Ag1 Ba1 Sr1 Zn1 (Amm2, orthorhombic); DFT (r2SCAN); states at the Fermi level per eV per atom of its element (Ba 5d): 1.22; states at the Fermi level per eV per atom of its element (Sr 4d): 0.67; states at the Fermi level per eV per atom of its element (Ag 4d): 0.028; states at the Fermi level per eV per atom of its element (Zn 3d): 0.005